{"compound": "In₄SSe₃Te₂", "space_group": "R3m, No. 160", "method": "r2SCAN+D3(BJ)", "lowest optical phonon frequency at Γ (imaginary shown as negative) [cm-1]": -62.33}
{"compound": "In₂S₃", "space_group": "C2/m, No. 12", "method": "r2SCAN meta-GGA", "lowest optical phonon frequency at Γ (imaginary shown as negative) [cm-1]": 43.41, "mean high-frequency relative permittivity": 7.096, "polarization-averaged long-wavelength refractive index": 2.664, "experiment": "In2S3 (β, I41/amd): electronic permittivity 6.5 (300 K, n-type); In2S3 (γ, P-3m1): refractive index 3.06 (300 K, As-doped)"}